Computed values

Crystal & Symmetry & Method & Result \\
\hline
scandium sesquiselenide (Sc₂Se₃) & No. 148 & DFT (LDA) & unit cell volume (hexagonal axes, 30 atoms) 693.0 Å³ \\
ordered Sn₀.₅Ge₀.₅ & No. 13 & PET-OMat-S (machine-learned potential) & volume of the unit cell (4 atoms) 95.68 Å³; volume per atom 23.92 Å³ \\
CuPdSrGe₂ & No. 119 & optB88-vdW & conventional cell volume (10 atoms) 196.3 Å³; volume per atom 19.63 Å³ \\
Nb₂Zr₃TiN₆ & No. 187 & DFT-PBEsol & cell volume (12 atoms) 130.6 Å³ \\